a learned potential, quasi-harmonic to first order, on a structure that the potential relaxed and DFT didn't run on Tl2HgI4 (P21, no. 4) finished: average linear thermal expansion coefficient at 300 K (machine-learning potential) = 35.0 ppm/K, Grüneisen parameter γ at 300 K (MLIP) = 1.50, thermal pressure coefficient at 300 K from a machine-learning potential = 1.57 MPa/K